Computed values

Cu6InSn (P-6m2) by optPBE-vdW => volume per atom 14.8 A^3/atom
Al2CuNi3Ti2 (P3m1) by r²SCAN => CIE L* 79, CIE a* 0.00, yellowness (b*) 2, chroma C* 2
NiIn2GeO6 (R3) by r2SCAN+U => phonon contribution to the Helmholtz free energy (T = 50 K) 67 meV per atom, phonon contribution to the Helmholtz free energy (T = 100 K) 66 meV per atom, phonon contribution to the Helmholtz free energy (T = 200 K) 58 meV per atom, phonon contribution to the Helmholtz free energy (T = 298 K) 43 meV per atom, phonon contribution to the Helmholtz free energy (T = 600 K) -40 meV per atom, phonon contribution to the Helmholtz free energy (T = 1000 K) -205 meV per atom
CsF5K2Rb2 (C2/m) by PET-OMat-S (machine-learned potential) => volume per atom 23.1 A^3/atom
B2Ba3O12Ti3 (P-62m) by r2SCAN shifted to the HSE06 gap => refractive index n (λ → ∞) 2.05, electronic contribution to the dielectric constant 4.20, n at 589 nm 2.11, long-wavelength refractive-index anisotropy 0.129, birefringence at 589 nm 0.156, V-number 24
BaO24P6Ti4 (R-3) by r²SCAN => P–O nearest-neighbor distance 1.53 Å, Ti–O nearest-neighbor distance 1.88 Å, Ba–O nearest-neighbor distance 2.70 Å
C6H18MnN4Se3Sn (P-1) by r2SCAN+rVV10 => electron density-of-states effective mass 3.3 m₀, conduction band effective density of states Nc at room temperature 1.5e+20 cm⁻³, energy difference from the first conduction band to the next with the same spin 0.12 eV, effective hole mass 14 m₀, DOS effective mass m*_DOS (holes) 12 m₀, effective valence band density of states (300 K) 1e+21 cm⁻³
CGe2Si2 (R3m) by HSE06 => calculated bandgap energy 0.00 eV
Cu3Fe4O24V6 (P1) by r2SCAN+U and HSE06 (remark: signs depend on the cell's orientation) => piezoelectric strain tensor component d31 -1.5 pC/N, piezoelectric strain tensor component d32 0.4 pC/N, piezoelectric strain tensor component d33 1.4 pC/N, piezoelectric strain tensor component d34 3.8 pC/N, piezoelectric strain tensor component d35 -1.8 pC/N, piezoelectric strain tensor component d36 -1.3 pC/N
Ba5(PO4)3F (P63/m), (0001) surface, ending in half a plane of Ba over 3 O, from the bulk band edges by HSE06 => CBM depth below vacuum -0.87 eV
KBeAs (P63/mmc) by a fit to the RPA's screening (on r2SCAN's bands) => screening wave vector 1.17 Å⁻¹
La2MgN2 (I4/mmm) by r²SCAN (remark: metallic, and in good metals electrons carry most of the heat) => κe (Wiedemann–Franz, 300 K) 7.8 W/m-K, bulk-to-shear modulus ratio 1.64, speed of longitudinal sound waves 5.44 km s⁻¹, transverse wave speed cT 3.16 km s⁻¹, average elastic wave velocity vm 3.50 km s⁻¹, Debye temperature 388 K, κ_min 0.90 W/m-K
AuMnPt2 (I4/mmm) by r²SCAN => average partial charge on manganese by Bader partitioning 1.12 e, average partial charge on platinum by Bader partitioning -0.44 e, average partial charge on gold by Bader partitioning -0.25 e
FeSc (Pm-3m) by PET-OMat-S (machine-learned potential) => formation energy -0.01 eV per atom
P3Sc4 (I-43d) by r²SCAN => unscreened plasma energy of the conduction electrons 2.64 eV, lowest bulk plasmon energy 17.58 eV, solar absorptance at zero transmittance 53 %, daylight transmittance of a 10 nm film 41 %, mean imaginary part of the interband dielectric function from 800 to 2500 nm 21
YCuIn (P-62m) by r²SCAN => rms vibrational amplitude of yttrium along a single axis at T = 298 K 0.086 Å, rms vibrational amplitude of copper along a single axis at T = 298 K 0.098 Å, rms vibrational amplitude of indium along a single axis at T = 298 K 0.088 Å